Computed values

With rMS-RPBEl, we obtain for InTa3Bi5 (P6/mmm) a calculated band gap of 0.0 eV.
Calculations on Sn4OSe3 (Pmn21) with r²SCAN+rVV10 yield a heat of formation of -0.6 eV/atom.
With r²SCAN, we obtain for Ta3C2 (R-3c) a closest Ta–C contact distance of 2.16 Å.
Calculations on CoNiPt (Cmcm) with r²SCAN yield an average volume per atom of 12 Å3/atom.
Calculations on interstitial Sn in SnPO3F (P21/c) with r²SCAN+rVV10 with HSE06 band edges yield a trap level E_t − E_v (1-/2-) of 3.53 eV and a trap depth E_c − E_t (1-/2-) of 0.92 eV.
Calculations on NaHgPbAs (F-43m) with HSE06 yield a calculated band gap of 0.0 eV.
Calculations on Ti substituting for Zr in Zr2AgSe4 (I41/amd) (1 in 8) with MVS yield a density of states within about 0.4 eV of the Fermi energy of 0.435 states/eV per atom, a DOS spin polarization near E_F of 19.39 %, a net spin magnetic moment per cell of 2.028 μ_B and a maximum site-projected spin moment of 0.992 μ_B.
Calculations on a random alloy of PbSe0.486Po0.514 (Fm-3m) with r²SCAN+rVV10 yield a mixing enthalpy of 27.1 meV/atom, a mixing enthalpy interaction parameter of 0.217 eV per shared site, a mass density of 8.93 g/cm^3 and a (V − V_Vegard)/V_Vegard of 0.8 %.
With r²SCAN, we obtain for Y4RuPt3 (P4/mmm) a mean net atomic charge of Y from Bader analysis of 1.69 e, a mean net atomic charge of Ru from Bader analysis of -1.64 e and a mean net atomic charge of Pt from Bader analysis of -1.70 e.
With r²SCAN, we obtain for Li2PdAuCd4 (P4/mmm) a product of resistivity and electron mean free path along the least favourable axis of 10.9 ×10⁻¹⁶ Ω m².
Calculations on CaBi2HfO6 (R3) (-3.6% (0001) biaxial strain, out-of-plane dimension fixed) with MN15 yield a calculated E_g^dir of 5.996 eV, an E(ε) − E(0) of 37.02 meV/atom and an average in-plane normal stress (+ tensile, − compressive) of -12.46 GPa.
With r²SCAN+rVV10, we obtain for rhombohedral RbGeI3 a total magnetic moment per atom of 0.0 μB/atom.
With r²SCAN, we obtain for CaSnO3 (P21/c) an ω_LO,max of 701 cm⁻¹.
Calculations on CrNb2O6 (C2/c) with r²SCAN+U yield an occupation n_3d per Cr atom of 4.4, an occupied Cr 3d band centre relative to the VBM of -1.07 eV, an occupation n_4d per Nb atom of 2.5, an occupied Nb 4d band centre relative to the VBM of -5.12 eV, an occupation n_2p per O atom of 4.9 and an occupied O 2p band centre relative to the VBM of -3.93 eV.
With r²SCAN, we obtain for Dy2Cu(SO4)2(TeO3)2 (P-1) an elastic stiffness C24 of -0.9 GPa, an elastic stiffness C25 of -5.9 GPa, an elastic stiffness C26 of -1.9 GPa, an elastic stiffness C34 of -0.3 GPa, an elastic stiffness C35 of -3.6 GPa and an elastic stiffness C36 of 12.7 GPa.
Calculations on Pd3Au (Cmmm) with PBEsol yield a density of states within about 0.2 eV of the Fermi energy of 1.490 states/eV per atom, an average electron speed at the Fermi level of 2.754 10⁵ m/s, a Voigt–Reuss–Hill shear modulus of 48.81 GPa, a VRH-averaged elastic modulus E of 135.2 GPa, a polycrystalline Poisson's ratio ν (Hill average) of 0.385 and a v_L (polycrystal) of 4.299 km/s.
With rVV10, we obtain for YClBr2 (C2/m) (+0.75% equibiaxial strain in (001)) a lowest zone-centre optic mode frequency (negative when imaginary) of 41.58 cm⁻¹.
Calculations on VPd6Pt2 (Fmmm) with r²SCAN yield a mean net atomic charge of V from Bader analysis of 1.42 e, a mean net atomic charge of Pd from Bader analysis of -0.10 e and a mean net atomic charge of Pt from Bader analysis of -0.42 e.
With HSE06, we obtain for Si substituting for In in rock-salt InP (Fm-3m) (1 in 16) a density of states within about 0.4 eV of the Fermi energy of 0.373 states/eV per atom.
Calculations on chalcopyrite ZnSiN2 with r²SCAN yield a position of the strongest Raman peak of 659 cm⁻¹, a % of total integrated Raman intensity in the dominant peak of 31, a Raman scattering efficiency of the most intense mode of 5.8 ×10⁻⁹ per cm per sr, a total Raman scattering efficiency of 18 ×10⁻⁹ per cm per sr and an isotropic average of the electronic dielectric tensor of 4.85.
Calculations on Ca3Al2As4 (C2/c) (-2.4% equibiaxial strain in (010)) with PET-MAD-S 1.6 (machine-learned potential) yield an E(ε) − E(0) of 10.34 meV/atom and an average in-plane normal stress (+ tensile, − compressive) of -3.015 GPa.
With r²SCAN, we obtain for BaSr2MoSe6 (P1) an average volume per atom of 29 Å3/atom.
Calculations on Ce3CrN6 (Cmc21) with HSE06 yield a calculated E_g (direct) of 2.37 eV and a calculated band gap with SOC of 2.27 eV.
With HSE12s, we obtain for As incorporated on the Ta sublattice in M-type LuTaO4 (1/4 substitution) a calculated max. energy gap near E_F of 6.414 eV and a calculated occupied-unoccupied gap of 6.414 eV.